At the HSE06 level, Ca2HfS4 (calcium hafnium sulfide) (I4/mmm) shows a conventional cell volume of 340.5 Å³ and a number of formula units Z of 2.
At the PBEsol level, LaCdZn intermetallic (P-6m2) shows a cell volume V of 70.62 Å³, a number of atoms in the cell of 3 and a volume per atom of 23.54 Å³.
According to LAK, Ba3BeN2S (P4/mmm) has a cell volume (7 atoms) of 175.5 Å³ and a volume per atom of 25.07 Å³.
According to PET-MAD-S 1.6 (machine-learned potential), Ga3Al2Sb5 (R3m) has a volume of the unit cell (hexagonal axes, 30 atoms) of 875.1 Å³.
According to PET-OMat-S (machine-learned potential), Mg2Zn5Te7 (magnesium zinc telluride) (R3m) has a cell volume (hexagonal axes) of 1300 Å³ and a number of atoms in the cell of 42.
According to PBEsol, SnGeCS (R3m) has a unit cell volume (hexagonal axes, 12 atoms) of 228.8 Å³.
At the r2SCAN level, CaMg4Ag2 intermetallic (P4_2/mnm) shows a volume of the conventional unit cell of 318.1 Å³ and a number of formula units Z of 2.
At the SCAN+rVV10 level, TiGe (Cmmm) shows a volume of the conventional unit cell of 62.59 Å³ and a number of atoms in the cell of 4.
According to PBEsol, ZrNi2P2 (zirconium nickel phosphide) (I4/mmm) has a cell volume of 127.0 Å³ and a number of formula units Z of 2.
According to r2SCAN, Pt3ZnGa2 intermetallic (P4/mmm) has a unit-cell volume (6 atoms) of 87.42 Å³.
According to PBEsol, Ge6S3Se2Te (Cm) has a unit cell volume of 515.1 Å³ and a number of formula units Z of 2.
According to r²SCAN+rVV10, Y(SH)2Cl (P2_1/m) has a volume of the conventional unit cell of 219.7 Å³, a number of formula units Z of 2 and a volume per atom of 18.31 Å³.
At the PBEsol level, RbMgHBr2 (Pmmm) shows a conventional cell volume (Z = 1) of 119.7 Å³.
According to r2SCAN, BaLa2PtO5 (barium lanthanum platinum oxide) (P4/mbm) has a volume of the conventional unit cell (Z = 2) of 283.7 Å³ and a volume per atom of 15.76 Å³.
At the PET-OMat-S (machine-learned potential) level, Al2PAs (R3m) shows a volume of the conventional unit cell (hexagonal axes, 12 atoms) of 265.9 Å³.
At the optB88-vdW level, Mo3SSe5 (P3m1) shows a cell volume of 187.6 Å³ and a number of formula units Z of 1.
According to PBEsol, InKH2O2 (C2) has a unit cell volume of 165.3 Å³, a number of atoms in the cell of 12 and a volume per atom of 13.77 Å³.
According to r2SCAN, MgIn4Sn3 intermetallic (Immm) has a unit cell volume (Z = 2) of 422.6 Å³ and a volume per atom of 26.41 Å³.
At the HISS level, In2Au3Sb5 (indium gold antimonide) (R3m) shows a unit cell volume (hexagonal axes) of 924.9 Å³, a number of formula units Z of 3 and a volume per atom of 30.83 Å³.
According to r²SCAN0, AlPO4 (P2_1) has a unit-cell volume of 184.6 Å³, a number of formula units Z of 2 and a volume per atom of 15.38 Å³.
At the r2SCAN level, MgTlO6Br (P312) shows a cell volume (Z = 1) of 103.7 Å³ and a volume per atom of 11.52 Å³.
According to r²SCAN+U, Lu2CuGe4O12 (P-1) has a volume of the unit cell (19 atoms) of 244.9 Å³ and a volume per atom of 12.89 Å³.
At the r2SCAN level, MoPd2 intermetallic (P6_3/mmc) shows a cell volume V (Z = 2) of 90.30 Å³.
At the PBEsol level, Ag2GaAlS4 (I-4) shows a unit cell volume of 333.0 Å³, a number of formula units Z of 2 and a volume per atom of 20.81 Å³.